First-principles data

## MgPtTeO₆ [P4₂nm]
r2SCAN results
hole effective mass in the ab plane: 3.5 mₑ
m_h* (∥ c): 6.2 mₑ

## US₂Br₂ [C2/m]
r2SCAN+rVV10 results
ΔE to next VB (same spin): 0.00 eV

## Ca3WO6 [P21/c], +2.4% uniaxial strain along [100], other dimensions held
PBEsol results
remark: doubtful
orientationally averaged effective hole mass (harmonic average): 3.770 mₑ

## quadruple perovskite NdCu₃Ru₄O₁₂
r2SCAN+U results
μ_Ru (excl. 4f moments): 1.02 μB

## pyrochlore Y₂Ti₂O₇, electron carriers
HSE06 with spin–orbit coupling results
Seebeck coefficient at 900 K and a carrier concentration of 1e+18 cm⁻³: -793 μV/K
Seebeck coefficient at 900 K and a carrier concentration of 1e+19 cm⁻³: -595 μV/K
Seebeck coefficient at 900 K and a carrier concentration of 1e+20 cm⁻³: -399 μV/K
Seebeck coefficient at 900 K and a carrier concentration of 1e+21 cm⁻³: -222 μV/K

## Fe₅O₆ [P2₁], gap: own, wavelength: 589, thickness: 30
r2SCAN+U with independent particles and r2SCAN+U's gap, where absorption reaches 1 per μm results
remark: by direct transitions alone, 0.03 eV above the indirect gap
absorption onset (α = 1 μm⁻¹): 1.40 eV

## K₂Na₂Sm₄Nb₂O₁₃ [C2/c]
r2SCAN results
principal EFG component V_zz at the K site: 1.26 ×10²¹ V/m²
η of the EFG at K: 0.78
size of the K NMR quadrupolar coupling C_Q: 1.84 MHz
highest zero-field quadrupole resonance frequency of the K nuclei: 1.01 MHz
principal EFG component V_zz at the Na site: 0.69 ×10²¹ V/m²
η of the EFG at Na: 0.15

## cubic MgO₂
r2SCAN results
remark: without LO-TO splitting
highest optical phonon frequency at Γ: 909 cm⁻¹

## Rb₂Ag₂ZrSe₃S [P1]
r2SCAN+rVV10 results
electron density-of-states effective mass: 0.41 mₑ
electron effective density of states (Nc) at 300 K: 6.5e+18 per cm³
energy separation to the next conduction band: 0.56 eV
m_h: 0.98 mₑ
hole density-of-states effective mass: 2.3 mₑ
effective density of states in the valence band at 300 K: 8.9e+19 per cm³

## Sr2TcH6 [Fm-3m]
r2SCAN results
technetium 4d occupation number per atom: 6.4
hydrogen 1s occupation number per atom: 1.4

## Mn₂CuCd [F4̄3m]
PET-OMat-S (machine-learned potential) results
softest optical mode frequency at q = 0 (negative if unstable): 138.0 cm⁻¹

## CaCr(PO4)2 [P-3]
r2SCAN+U shifted to the HSE06 gap results
computed blueshift of the absorption onset from the bandgap: 0.19 eV
direct absorption onset at α = 10 μm⁻¹: 2.01 eV
direct absorption coefficient at 589 nm: 25 per μm
limiting efficiency of a 0.5-micrometre-thick solar cell based on the direct absorption spectrum: 20.5 %

## Be3Hg2Se3Te2 [Cm]
GW (G0W0@PBEsol) results
computed band gap: 1.11 eV

## Sr₂YFe₃O₈ [P4/mmm]
r2SCAN+U results
pressure shift rate of the highest-frequency vibrational mode: 7.2 cm-1/GPa
Grüneisen parameter γ_i of the highest-wavenumber mode: 1.45
minimum mode Grüneisen parameter for frequencies at or above 50 cm-1: 0.52
B_0: 145 GPa

## BaInNpBr₆ [P3̄1c]
r2SCAN+U results
⟨V_Bader⟩(Ba): 29.2 Å³
⟨V_Bader⟩(In): 34.0 Å³
⟨V_Bader⟩(Np): 22.4 Å³
⟨V_Bader⟩(Br): 45.0 Å³

## BaGa3Al4 [P4/mmm]
r2SCAN results
unscreened Drude plasma energy: 4.48 eV
smallest eigenvalue of the unscreened plasma frequency tensor: 2.23 eV
energy of the lowest-lying plasmon: 12.81 eV
Q_LSP (−ε′/ε″) at 633 nm: 0.10
solar absorptance α_s (opaque): 35 %
visible light transmission (VLT) through a 10 nm film: 16 %

## P63/m Nb3Se4(10-10) on Fm-3m Rb2Te(110)
r2SCAN+rVV10 results
shortest interfacial contact distance: 3.22 Å
interface dipole potential step ΔV: 1.69 eV

## SiO₂(100) (I4̄2d)/BaSnO₃(110) stack
r2SCAN+rVV10 results
shortest interfacial contact distance: 1.63 Å

## amorphous Ga2O3, S on Ga's site
HSE06 results
remark: this method failed its lab check; a learned potential made the glass
σ[ε(+2/+1)] over sites, level referenced to the VBM: 0.22 eV
σ[ε(+3/+1)] over sites, level referenced to the VBM: 0.15 eV

## La₂NiCuGe₂ [P6̄m2]
r2SCAN results
B_0: 88 GPa

## PtS₂ [R3̄m], V(S) defect, growth conditions giving the lowest defect formation energy
r2SCAN+rVV10 with HSE06 band edges results
defect formation enthalpy with the Fermi energy at midgap: 1.83 eV

## Sr₂HfMoO₆ [Fm3̄m]
PBEsol results
B_0: 187 GPa

## Ca₂InAlS₅ [Cmc2₁]
HSE06 results
high-frequency dielectric constant: 5.33
refr. index: 2.31
birefringence δ: 0.049
R (below E_g): 0.156
electronic polarizability volume: 27.4 Å³ per formula unit

## KBaAs [P6₃/mmc]
r2SCAN+rVV10 results
size of the Ba NMR quadrupolar coupling C_Q: 22.6 MHz
highest zero-field quadrupole resonance frequency of the Ba nuclei: 11.3 MHz
principal EFG component V_zz at the As site: -0.53 ×10²¹ V/m²
η of the EFG at As: 0.00
size of the As NMR quadrupolar coupling C_Q: 4.01 MHz
highest zero-field quadrupole resonance frequency of the As nuclei: 2.01 MHz

## Li₄RaB₂N₄ [C2/c]
r2SCAN shifted to the HSE06 gap results
direct absorption onset at α = 1 μm⁻¹: 4.77 eV
computed blueshift of the absorption onset from the bandgap: 1.04 eV
direct absorption onset at α = 10 μm⁻¹: 5.22 eV
direct absorption coefficient at 589 nm: 0.00 per μm
limiting efficiency of a 0.5-micrometre-thick solar cell based on the direct absorption spectrum: 0.0 %

## GaP/GaAs₀.₃₇₅P₀.₆₂₅ on a (001) GaP substrate
HSE06 with spin–orbit coupling results
conduction band offset (GaAs₀.₃₇₅P₀.₆₂₅ relative to GaP): -0.011 eV
valence band offset (GaP relative to GaAs₀.₃₇₅P₀.₆₂₅): -0.317 eV
computed band gap E_g of GaP: 2.218 eV
computed band gap E_g of GaAs₀.₃₇₅P₀.₆₂₅: 1.890 eV

## Al₂Te₅ [C2/m]
r2SCAN+rVV10 results
single-crystal elastic constant C44: 20.1 GPa
single-crystal elastic constant C55: 11.6 GPa
single-crystal elastic constant C66: 10.8 GPa
single-crystal elastic constant C15: 0.4 GPa
single-crystal elastic constant C25: -3.1 GPa
single-crystal elastic constant C35: 5.4 GPa

## Mg₂MnO₄ [Cmmm], absolute temperature 600 K
r2SCAN+U results
lattice thermal conductivity along the a axis: 7.0 W m⁻¹ K⁻¹
lattice thermal conductivity along [010]: 6.2 W m⁻¹ K⁻¹
lattice thermal conductivity along the c axis: 18 W m⁻¹ K⁻¹

## Ti₆Nb₃Mn₁₂AlSn₂ [P3̄m1]
r2SCAN results
ρ: 6.61 g/cm^3
atomisation energy per atom: 4.12 eV per atom
density of states at the Fermi level: 0.69 per eV per atom

## monoclinic LiYO₂, absolute temperature 600 K
r2SCAN results
third- to second-order force ratio F_3/F_2 in percent at classical thermal displacements: 23
percent 4-phonon contribution to τ⁻¹ of heat-carrying phonons: 9
percentage of lattice thermal conductivity from wave-like tunnelling: 20

## film of Ir₂Si(010) on AlSb(110)
r2SCAN+rVV10 with HSE06 band edges results
remark: this method failed a lab check: a barrier's change between two metals on one substrate
electron Schottky barrier: 0.671 eV
hole Schottky barrier: 0.883 eV

## Ti₄N₃ [Cmmm]
HSE06 results
softest optical mode frequency at q = 0 (negative if unstable): 223.1 cm⁻¹